Computed values

Formula	Symmetry	Functional	Remark	Result
lawsonite (CaAl2Si2O7(OH)2·H2O)	No. 63	r2SCAN with spin–orbit coupling	-	valence spin splitting 0.00 meV; valence spin splitting coefficient α 0.00 eV Å; conduction spin splitting 0.00 meV; conduction spin splitting coefficient α 0.00 eV Å
Sc2Cu2Si3	Cmcm	r2SCAN	metallic, and in good metals electrons carry most of the heat	bulk over shear modulus 1.48; longitudinal sound speed 7.14 km/s; transverse sound speed 4.26 km/s; mean sound speed 4.71 km/s; Debye temperature 565 K; minimum lattice thermal conductivity 1.4 W/(m K)